First-principles data

Q: What does PET-OMAD-S (machine-learned potential) give for SnSi5C2 [Amm2]?
A: The cell volume V is 252.5 Å³, the number of formula units Z is 2 and the volume per atom is 15.78 Å³.

Task: estimate the DFT-r2SCAN result for monoclinic PbCsAsO4 [P2_1/m].
Answer: cell volume V 296.4 Å³ and number of formula units Z 2

Q: What does DFT-r2SCAN give for Ti7V16SiO56 [R-3]?
A: The cell volume V (hexagonal axes, 240 atoms) is 3631 Å³.

Task: estimate the mBEEF result for trigonal CV2 [P-3m1].
Answer: cell volume V 31.90 Å³ and number of atoms in the cell 3

Task: estimate the DFT-r2SCAN result for cubic Au4AgSr [F-43m].
Answer: cell volume V (24 atoms) 494.2 Å³

Q: What does DFT-PBEsol give for tetragonal ordered Ga0.2Al0.8As0.4Sb0.6 [I-4m2]?
A: The cell volume V is 532.6 Å³ and the number of atoms in the cell is 20.

Task: estimate the vdW-DF2 result for trigonal MoW2O6 [P-31m].
Answer: cell volume V 105.5 Å³ and number of atoms in the cell 9

Q: What does DFT-PBEsol give for rhombohedral AlInSb2 [R-3m]?
A: The cell volume V (hexagonal axes) is 303.5 Å³ and the number of formula units Z is 3.

Task: estimate the DFT-PBEsol result for trigonal ordered In0.25Ga0.75P0.75As0.25 [P3m1].
Answer: cell volume V 176.1 Å³ and number of atoms in the cell 8

Q: What does r2SCAN+rVV10 give for BaGdAgS3 [Cmcm]?
A: The cell volume V is 583.4 Å³ and the number of formula units Z is 4.

Q: What does DFT-r2SCAN give for tetragonal CuCsF3 [P4/mbm]?
A: The cell volume V (10 atoms) is 162.6 Å³.

Task: estimate the PET-OMat-S (machine-learned potential) result for monoclinic NiIrGeSi [Pm].
Answer: cell volume V (8 atoms) 114.3 Å³

Q: What does DFT-r2SCAN give for WC-type molybdenum monocarbide?
A: The cell volume V is 20.68 Å³ and the number of atoms in the cell is 2.

Q: What does HSEsol give for monoclinic AgGeSbSe3 [Cc]?
A: The cell volume V is 578.4 Å³, the number of atoms in the cell is 24 and the volume per atom is 24.10 Å³.

Q: What does DFT-r2SCAN give for orthorhombic Zr2TaGe6 [C222]?
A: The cell volume V (Z = 2) is 311.7 Å³ and the volume per atom is 17.32 Å³.

Q: What does SCAN give for YCu2Al [R-3m]?
A: The cell volume V (hexagonal axes, Z = 3) is 208.1 Å³ and the volume per atom is 17.35 Å³.

Task: estimate the DFT-PBE result for trigonal TiTl2F6 [P-3m1].
Answer: cell volume V 158.2 Å³ and number of formula units Z 1

Task: estimate the DFT-r2SCAN result for orthorhombic MnCaAs2 [Fmm2].
Answer: cell volume V 679.0 Å³ and number of formula units Z 8

Q: What does HISS give for tetragonal Al2CuV [P4/mmm]?
A: The cell volume V is 53.38 Å³, the number of atoms in the cell is 4 and the volume per atom is 13.35 Å³.

Q: What does DFT-r2SCAN give for tetragonal Zn5Cu2Ir [P4/mmm]?
A: The cell volume V is 104.3 Å³ and the number of formula units Z is 1.

Task: estimate the r2SCAN+rVV10 result for hexagonal lithium sulfate [P6_3/m].
Answer: cell volume V 510.3 Å³ and number of atoms in the cell 42

Task: estimate the DFT-PBE result for tetragonal Ag2SrAs2 [P4/nmm].
Answer: cell volume V (Z = 2) 227.6 Å³

Task: estimate the DFT-r2SCAN result for rhombohedral magnesium nitride [R-3c].
Answer: cell volume V (hexagonal axes, 30 atoms) 358.7 Å³

Q: What does BEEF-vdW give for tetragonal ordered Sc0.5In0.25Ga0.25N [P4mm]?
A: The cell volume V is 93.10 Å³, the number of atoms in the cell is 8 and the volume per atom is 11.64 Å³.

Q: What does rSCAN give for tetragonal CaSr2 [I4/mmm]?
A: The cell volume V (6 atoms) is 312.8 Å³ and the volume per atom is 52.13 Å³.

Task: estimate the MACE-MPA-0 (machine-learned potential) result for cubic manganese chromite [F-43m].
Answer: cell volume V 636.4 Å³ and number of formula units Z 8

Task: estimate the DFT-r2SCAN result for tetragonal Al2Ga [I4/mmm].
Answer: cell volume V (6 atoms) 97.44 Å³ and volume per atom 16.24 Å³

Task: estimate the DFT-PBEsol result for triclinic AuPtNb10 [P-1].
Answer: cell volume V (12 atoms) 207.3 Å³

Task: estimate the SevenNet-l3i5 (machine-learned potential) result for orthorhombic InNiCu2 [Cmcm].
Answer: cell volume V 219.8 Å³ and number of formula units Z 4

Task: estimate the optPBE-vdW result for monoclinic SnZnPb2Se4 [P2/m].
Answer: cell volume V 217.6 Å³, number of formula units Z 1 and volume per atom 27.20 Å³

Task: estimate the DFT-r2SCAN result for orthorhombic Pt5Hf [Cmmm].
Answer: cell volume V 190.5 Å³ and number of atoms in the cell 12

Q: What does optB88-vdW give for monoclinic ScSb3Se3Te3 [Cm]?
A: The cell volume V (20 atoms) is 611.8 Å³.